DFT results

Task: estimate the a learned potential result for amorphous Si94Al6 oxide.
Answer: mass density ρm 2.193 g/cm3, number of atoms per unit volume 65.875 atoms/nm³ and mean cation co-ordination number 3.995

Task: estimate the r2SCAN+rVV10 result for hexagonal Au1 Hg1 Na2 Sb1 Te1 (#187).
Answer: D_calc 7.11 g/cm3, energy above the lowest-energy combination of other phases 148 meV/atom, atomization energy per atom 2.44 eV atom⁻¹ and DOS at EF 0.04 per eV per atom

Q: What does r2SCAN give for MgNb4Ru5 (P4/mmm)?
A: The D_calc is 9.53 g/cm3.

Task: estimate the HSE06 result for orthorhombic ordered RbI0.5Cl0.5 (#38).
Answer: D_calc 3.134 g/cm3, ⟨dNN⟩ 3.418 angstrom, unit-cell parameter a 8.540 angstrom, lattice constant b 14.56 angstrom, lattice parameter c 8.519 angstrom and mean nearest-neighbour (NN) distance of iodine for a coordination number of 6 3.645 angstrom

Task: estimate the r2SCAN result for triclinic Ag2IrWO6 (silver iridium tungsten oxide) (#2).
Answer: D_calc 8.35 g/cm3, energy above the lowest-energy combination of other phases 51 meV/atom, atomization energy per atom 5.01 eV atom⁻¹ and DOS at EF 0.16 per eV per atom

Task: estimate the r2SCAN+rVV10 result for amorphous Ge8Te66Se26 (remark: a learned potential made the glass).
Answer: material density 5.336 g/cm3, Young's modulus of elasticity 17.811 GPa, average CN 2.310, average distance between bonded atoms 2.669 angstrom and formation energy per atom 0.053 eV atom⁻¹

Task: estimate the r2SCAN result for amorphous Fe64B25Ge11 (remark: a learned potential made the glass).
Answer: material density 7.287 g/cm3, average CN 11.675, average distance between bonded atoms 2.446 angstrom and formation energy per atom 0.011 eV atom⁻¹

Q: What does r2SCAN give for Sr2Ni4ZnSb3 (P-4m2)?
A: The D_calc is 7.09 g/cm3.

Task: estimate the r2SCAN result for tetragonal Ba-Ni-Ga compound BaNi5Ga3 (#127).
Answer: D_calc 7.38 g/cm3, energy above the lowest-energy combination of other phases 48 meV/atom, atomization energy per atom 4.06 eV atom⁻¹ and DOS at EF 0.60 per eV per atom

Task: estimate the r2SCAN+rVV10 result for melt-quenched amorphous bismuth lanthanum tungsten tellurium oxide (La/(Bi+La+W+Te) = 0.3, W/(Bi+La+W+Te) = 0.19, Te/(Bi+La+W+Te) = 0.1) (remark: a learned potential made the glass).
Answer: material density 6.94 g/cm3

Q: What does r2SCAN give for amorphous Fe61Co16B12Si11 (remark: a learned potential made the glass)?
A: The material density is 7.277 g/cm3, the average CN is 12.34, the average distance between bonded atoms is 2.500 angstrom and the formation energy per atom is -0.039 eV atom⁻¹.

Task: estimate the r2SCAN result for cubic Pd-In compound Pd3In7 (#229).
Answer: D_calc 8.69 g/cm3, energy above the lowest-energy combination of other phases -24 meV/atom, atomization energy per atom 3.37 eV atom⁻¹ and DOS at EF 0.17 per eV per atom

Task: estimate the r2SCAN+rVV10 result for amorphous Al54Ta46 oxide (remark: a learned potential made the glass).
Answer: material density 5.763 g/cm3, Young's modulus of elasticity 110.641 GPa, mean number of nearest neighbours around a cation 5.015, average distance between bonded atoms 1.883 angstrom and formation energy per atom -3.103 eV atom⁻¹

Task: estimate the r2SCAN+rVV10 result for orthorhombic CdSn2S3 (cadmium tin sulfide) (#63).
Answer: D_calc 5.378 g/cm3, ⟨dNN⟩ 2.700 angstrom, unit-cell parameter a 5.725 angstrom, lattice constant b 16.85 angstrom and lattice parameter c 5.712 angstrom

Task: estimate the r2SCAN result for cubic Ca48 Ga1 Ge7 O64 (#225).
Answer: D_calc 3.52 g/cm3, energy above the lowest-energy combination of other phases 76 meV/atom, atomization energy per atom 5.54 eV atom⁻¹ and DOS at EF 0.22 per eV per atom

Q: What does r2SCAN+rVV10 give for As2S (Cmcm)?
A: The D_calc is 3.96 g/cm3, the energy above the lowest-energy combination of other phases is 76 meV/atom and the atomization energy per atom is 3.09 eV atom⁻¹.